{"compound": "Hg₄CdSeTe₄", "space_group": "R3̄m, No. 166", "method": "r2SCAN meta-GGA", "volume of the conventional unit cell (hexagonal axes, 30 atoms) [Å³]": 820.5}
{"compound": "VNb₂N₃", "space_group": "Amm2, No. 38", "method": "SevenNet-0 (machine-learned potential)", "unit cell volume [Å³]": 125.9, "number of formula units Z": 2}
{"compound": "TiTl₂O₅", "space_group": "Pnma, No. 62", "method": "HSE06 hybrid DFT", "cell volume V [Å³]": 406.1, "number of formula units Z": 4, "volume per atom [Å³]": 12.69}
{"compound": "Sc₂O₂S (scandium oxysulfide)", "space_group": "P6₃/mmc, No. 194", "method": "r2SCAN+D4", "unit cell volume (Z = 2) [Å³]": 134.0}
{"compound": "AlPt₂Sr₂", "space_group": "P3₁21, No. 152", "method": "r2SCAN meta-GGA", "volume of the unit cell [Å³]": 357.9, "number of formula units Z": 3, "volume per atom [Å³]": 23.86}
{"compound": "SiGa", "space_group": "I-4m2", "method": "GGA-PBEsol", "remark": "doubtful", "volume of the conventional unit cell (Z = 2) [Å³]": 66.18}
{"compound": "Al₅SiTe₄", "space_group": "I4/m, No. 87", "method": "r2SCAN meta-GGA", "volume of the unit cell (Z = 2) [Å³]": 467.0, "volume per atom [Å³]": 23.35}
{"compound": "PbCoLaGeSi", "space_group": "Imm2, No. 44", "method": "MACE-MPA-0 (machine-learned potential)", "unit cell volume (Z = 2) [Å³]": 210.1}
{"compound": "Fe(NO₃)₂ (ferrous nitrate)", "space_group": "C2/c, No. 15", "method": "r2SCAN+U+rVV10", "volume of the conventional unit cell [Å³]": 412.2, "number of atoms in the cell": 36}
{"compound": "corundum-type Nb₂Mg₄O₉", "method": "GGA-PBEsol", "unit cell volume (Z = 2) [Å³]": 322.9}
{"compound": "1T-NiTe2", "space_group": "P-3m1", "method": "PET-OMat-S (machine-learned potential)", "cell volume [Å³]": 68.37, "number of formula units Z": 1, "volume per atom [Å³]": 22.79}
{"compound": "Li₄Au₂SiSn", "space_group": "R3m, No. 160", "method": "revPBE", "unit-cell volume (hexagonal axes) [Å³]": 390.9, "number of formula units Z": 3}
{"compound": "SnPbSe2", "space_group": "P4/mmm", "method": "GGA-PBE", "volume of the unit cell (Z = 1) [Å³]": 116.0, "volume per atom [Å³]": 29.00}
{"compound": "CaLi₂Ge", "space_group": "Fm3̄m, No. 225", "method": "r2SCAN meta-GGA", "unit cell volume (Z = 4) [Å³]": 286.2, "volume per atom [Å³]": 17.89}
{"compound": "perovskite rubidium manganese trifluoride", "space_group": "Pm3̄m, No. 221", "method": "r2SCAN+D3", "unit cell volume [Å³]": 75.20, "number of formula units Z": 1, "volume per atom [Å³]": 15.04}
{"compound": "Hg5S2Se3", "space_group": "Imm2", "method": "Stillinger-Weber (force field)", "cell volume V (20 atoms) [Å³]": 537.7}
{"compound": "Zr₂CuSb₃", "space_group": "P4̄m2, No. 115", "method": "r2SCAN meta-GGA", "unit-cell volume (6 atoms) [Å³]": 133.1, "volume per atom [Å³]": 22.18}
{"compound": "RhYGe", "space_group": "Pnma, No. 62", "method": "r2SCAN meta-GGA", "unit cell volume [Å³]": 224.5, "number of atoms in the cell": 12}
{"compound": "Cu3Au-type Pt₃Cr", "method": "MS-B86bl", "unit-cell volume [Å³]": 57.79, "number of formula units Z": 1}
{"compound": "Li3CrF6", "space_group": "R3", "method": "r2SCAN+U", "unit-cell volume (hexagonal axes) [Å³]": 290.7, "number of atoms in the cell": 30, "volume per atom [Å³]": 9.690}
{"compound": "MgPt₂Zr", "space_group": "P4₂/mmc, No. 131", "method": "r2SCAN+SOC", "unit-cell volume (Z = 4) [Å³]": 278.2}
{"compound": "PdNiSi", "space_group": "F4̄3m, No. 216", "method": "PET-OMat-S (machine-learned potential)", "volume of the conventional unit cell (Z = 4) [Å³]": 169.3}
{"compound": "CoSc₄", "space_group": "I4/m, No. 87", "method": "PET-OMat-S (machine-learned potential)", "unit cell volume (10 atoms) [Å³]": 209.9, "volume per atom [Å³]": 20.99}
{"compound": "MoWO₆", "space_group": "P4cc, No. 103", "method": "SevenNet-l3i5 (machine-learned potential)", "unit-cell volume (16 atoms) [Å³]": 230.0}